Simulation summary

| compound | symmetry | method | unit cell volume [Å³] | number of atoms in the cell | volume per atom [Å³] |
|---|---|---|---|---|---|
| IrRhRuW | Pmmm, #47 | DFT (r2SCAN) | 56.76 | 4 | 14.19 |